crystal  symmetry  system  method  result
Fe4AlGe  P3m1  (11-20) surface, slab: large  RPBE  Ead of O using RPBE -0.666 eV
C1b MnRhSb  -  (110) surface  RPBE  Ead of O using RPBE 0.26 eV; ΔE_CO* (RPBE) -1.43 eV; RPBE-calculated ΔE_ads(O) − ΔE_ads(CO) 1.69 eV